Computed values

Compound  Space group  Functional  Result
Na2ZnNCl  P4/mmm  r2SCAN+rVV10  mass density 3.11 g/cm3; cohesive energy 2.87 eV/atom
VRuP₂  P3̄m1, No. 164  r²SCAN  mass density 6.40 g/cm3; formation energy ΔEcp relative to the most competing phases 153 meV per atom; cohesive energy 5.07 eV/atom; D(EF) 0.59 per eV per atom
HfPd3  Pm-3m  r²SCAN  mass density 13.10 g/cm3; cohesive energy 5.53 eV/atom; D(EF) 0.128 per eV per atom
Zn₂InCr₃O₈  C2, No. 5  r²SCAN  mass density 5.79 g/cm3; formation energy ΔEcp relative to the most competing phases 35 meV per atom; cohesive energy 4.87 eV/atom
K₃(BH₄)H₂  P3m1, No. 156  GGA-PBE  mass density 1.30 g/cm3; formation energy ΔEcp relative to the most competing phases 23 meV per atom; cohesive energy 2.54 eV/atom
Ba₂CrO₂(CO₃)  Pmc2₁, No. 26  r2SCAN+U+rVV10  mass density 5.38 g/cm3; formation energy ΔEcp relative to the most competing phases 68 meV per atom
RbTl₂Cr₃O₁₂  C2/m, No. 12  r2SCAN+rVV10  mass density 4.79 g/cm3
LiBa₂LuSi₂  P4̄m2, No. 115  r2SCAN+rVV10  mass density 4.94 g/cm3; formation energy ΔEcp relative to the most competing phases 10 meV per atom; cohesive energy 3.92 eV/atom; D(EF) 0.03 per eV per atom